Computed values

Within AM05, AgCuCdSiSe4 (I-4) is found to have a calculated bandgap energy of 0.3 eV.

calcium aluminum sulfide (Ca2Al2S5) (P-3m1) was studied in HLE16, where its calculated bandgap energy equals 2.3 eV.

Mg2SnPbS2Se2 (Cm) was studied in HSE06 hybrid DFT, where its calculated bandgap energy equals 1.5 eV.

MgPt2Ni (P4/mmm) (spins ferromagnetic) was studied in HSE06 hybrid DFT, where its calculated bandgap energy equals 0.0 eV.

LiSr2C3H (P4/mbm) was studied in HSE06 hybrid DFT, where its calculated bandgap energy equals 1.9 eV.

Within HSE06 hybrid DFT, K4VP2S9 (Pna2_1) is found to have a calculated bandgap energy of 2.3 eV.

Within HSEsol, nickel metasilicate (R-3) is found to have a calculated bandgap energy of 4.9 eV.

The (100) surface of KMoPO5Cl (P4/nmm) (12.9 Å film) was studied in HSE06 hybrid DFT, where its calculated bandgap energy equals 2.7 eV.

Within HSE06+D3, (NSF3)15(PSF3) (Cm) is found to have a calculated bandgap energy of 5.0 eV.

Within HSE06 hybrid DFT, the monoclinic sodium hexafluoroscandate (001) surface (16.2 Å thick film) is found to have a calculated bandgap energy of 8.2 eV.

Within DFT (PBEsol), TiSb2Rh9 (P-3m1) (lattice fixed to that of TiV2Rh9) is found to have a calculated bandgap energy of 0.0 eV.

Within HSE06 hybrid DFT, BaMgOPo (P6_3mc) is found to have a calculated bandgap energy of 2.6 eV.

Within r2SCAN meta-GGA, Zr4PtSi4 (Amm2) is found to have a calculated bandgap energy of 0.0 eV.

LaMgZn11 intermetallic (C2/m) was studied in r2SCAN meta-GGA, where its calculated bandgap energy equals 0.0 eV.

ordered CdS0.2Te0.8 (R3m) was studied in HSE06 hybrid DFT, where its calculated bandgap energy equals 1.1 eV.

Au5Al intermetallic (Cmmm) was studied in r2SCAN meta-GGA, where its calculated bandgap energy equals 0.0 eV.